MoSnSe₄ (P2/m) by rev-vdW-DF2 => unit cell volume 140.9 Å³, number of formula units Z 1, volume per atom 23.48 Å³
MoCoSeO₆ (P2₁2₁2) by r²SCAN+U+rVV10 => unit cell volume (18 atoms) 219.2 Å³, volume per atom 12.18 Å³
ZrNi₂Ge₂ (I4/mmm) by AM05 => unit cell volume (10 atoms) 144.7 Å³, volume per atom 14.47 Å³
inverse perovskite InTi₃N by PBEsol => unit cell volume (Z = 1) 71.41 Å³, volume per atom 14.28 Å³
GaLa₃ (I4/mmm) by r2SCAN => unit cell volume (8 atoms) 238.2 Å³
CdBeGe₂Sb₄ (I4̄) by r²SCAN+SOC => unit cell volume (Z = 2) 454.2 Å³
CoPtSi (P6₃/mmc) by PBEsol => unit cell volume (6 atoms) 73.73 Å³, volume per atom 12.29 Å³
SnAg₂Tl₂Te₄ (P2/c) by r2SCAN => unit cell volume 577.6 Å³, number of formula units Z 2
Mg4HgO5 (P63/mmc) by r²SCAN+rVV10 => unit cell volume 213.8 Å³, number of formula units Z 2
CrAgCaF₆ (P3̄1c) by PBE+U => unit cell volume 266.4 Å³, number of formula units Z 2
CSi₄ (R3̄m) by PET-OMat-S (machine-learned potential) => unit cell volume (hexagonal axes) 482.3 Å³, number of formula units Z 6
Mn6Co5Rh (Immm) by r2SCAN => unit cell volume 285.6 Å³, number of atoms in the cell 24
Co₂IrGeSi₂ (Amm2) by PBEsol => unit cell volume (12 atoms) 142.9 Å³, volume per atom 11.91 Å³
Al₂Cu₄AgNi₅ (Cm) by PBEsol => unit cell volume (24 atoms) 278.5 Å³, volume per atom 11.61 Å³
TaTlI₆ (C2/c) by r²SCAN+rVV10 => unit cell volume (Z = 4) 1256 Å³
SiO2 (C2221) by non-SCC DFTB (tight binding) => unit cell volume (24 atoms) 333.8 Å³
HfCdSiO₅ (C2/c) by PBEsol => unit cell volume 404.5 Å³, number of atoms in the cell 32
V₄TiZr₃Ge₄ (I4mm) by r²SCAN+D3(BJ)-ATM => unit cell volume 389.9 Å³, number of formula units Z 2, volume per atom 16.25 Å³
MoW₂O₉ (Cmmm) by PET-OMAD-S (machine-learned potential) => unit cell volume 360.2 Å³, number of atoms in the cell 24
PbBa₆Ge₁₄Si₉O₅₄ (Pm) by r2SCAN => unit cell volume (84 atoms) 1155 Å³
Li₂NaSe₃S₆ (Imm2) by MACE-MPA-0 (machine-learned potential) (remark: doubtful: it relaxed to a cell whose proportions differ from the given one's by over 8%) => unit cell volume 610.6 Å³, number of atoms in the cell 24
Sc₈CaSiS₁₀ (P1) by r2SCAN => unit cell volume (20 atoms) 407.0 Å³, volume per atom 20.35 Å³
rock-salt SrS (Fm-3m) by PET-MAD-S 1.6 (machine-learned potential) => unit cell volume 221.2 Å³, number of atoms in the cell 8
Bi₂Sb₃GaTe₉ (Cm) by r²SCAN+D3(BJ) => unit cell volume (Z = 2) 983.7 Å³, volume per atom 32.79 Å³
AgMg2GaS4 (I-42m) by PBEsol => unit cell volume (16 atoms) 347.3 Å³
Al₂AsBi (P3m1) by PBE => unit cell volume 112.8 Å³, number of atoms in the cell 4
Ag₂CuO (C2/m) by BEEF-vdW => unit cell volume 235.8 Å³, number of formula units Z 4
MoTiHfO₇ (P2₁/m) by r²SCAN+rVV10 => unit cell volume 239.2 Å³, number of atoms in the cell 20
YPS4 (I-4) by PET-MAD-S 1.6 (machine-learned potential) => unit cell volume 292.1 Å³, number of formula units Z 2
BeB2 (P6/mmm) by r2SCAN => unit cell volume 21.39 Å³, number of formula units Z 1
SrCa3Rh2Ag2N2 (Fmmm) by r2SCAN => unit cell volume 796.6 Å³, number of formula units Z 4, volume per atom 19.92 Å³
AuPdBa₂P₂ (P6̄m2) by MACE-MPA-0 (machine-learned potential) => unit cell volume (6 atoms) 151.6 Å³, volume per atom 25.27 Å³